## Na2MgSiO4 (No. 7)
r2SCAN meta-GGA results
energy above hull: 0.0 meV/atom
cohesive energy: 5.16 eV/atom
density: 2.68 g/cm³

## CsTlZnCl4 (No. 11)
r²SCAN+rVV10 results
energy above hull: 0.0 meV/atom
cohesive energy: 3.13 eV/atom
density: 4.36 g/cm³
formation energy with spin-orbit coupling: -1.668 eV/atom

## C7H10ClN (No. 29)
r²SCAN+rVV10 results
energy above hull: 123 meV/atom
cohesive energy: 4.59 eV/atom
density: 1.36 g/cm³

## Fe2(C2O4)(HPO4)2·4H2O (No. 14)
r²SCAN+U+rVV10 results
energy above hull: 20 meV/atom
density: 2.57 g/cm³

## Zn2NiSbO6 (No. 11)
r²SCAN+U results
energy above hull: 134 meV/atom
density: 6.66 g/cm³
formation energy with spin-orbit coupling: -1.413 eV/atom

## KVCl4 (No. 82)
r²SCAN+U+rVV10 results
energy above hull: 100 meV/atom
density: 2.31 g/cm³

## ordered Bi2Se1.5S1.5 (No. 26)
r²SCAN+rVV10 results
energy above hull: 11 meV/atom
cohesive energy: 3.19 eV/atom
density: 7.30 g/cm³
formation energy with spin-orbit coupling: -0.323 eV/atom

## Cs2Ce(BO3)2 (R-3m)
r2SCAN meta-GGA results
energy above hull: 27 meV/atom
cohesive energy: 5.91 eV/atom
density: 4.70 g/cm³

## Rb2CeCuCl8 (P-1)
r²SCAN+U+rVV10 results
energy above hull: 62 meV/atom
density: 3.01 g/cm³

## CuNpO2(TeO3)2 (No. 2)
r²SCAN+U+rVV10 results
energy above hull: 50 meV/atom
density: 6.40 g/cm³
formation energy with spin-orbit coupling: -1.712 eV/atom

## Np2H2BrCl3 (No. 6)
r²SCAN+rVV10 results
energy above hull: 0.0 meV/atom
cohesive energy: 4.30 eV/atom
density: 6.30 g/cm³
formation energy with spin-orbit coupling: -1.751 eV/atom

## NaLi2RhCl6 (No. 146)
r2SCAN meta-GGA results
energy above hull: 34 meV/atom
cohesive energy: 3.31 eV/atom
density: 2.86 g/cm³